{"formula": "TaNb2Au6Ga3", "sg": "Cmmm", "xc": "DFT (LDA)", "remark": "doubtful: it includes the strain energy of another functional's geometry", "mixing enthalpy with respect to P4/mmm NbAu2Ga and P4/mmm TaAu2Ga [meV/atom]": -0.643}